| Formula | Symmetry | System | Method | Result |
|---|---|---|---|---|
| TiBiSiO₅ | Pna2₁, No. 33 | no spin | r²SCAN+U+rVV10 | formation enthalpy -2.6 eV atom⁻¹ |
| NdCr4Al8 | I4/mmm | (100) surface, ending in Al over Al and 4 Cr | DFT-r2SCAN | E_vac − E_F 4.6 eV |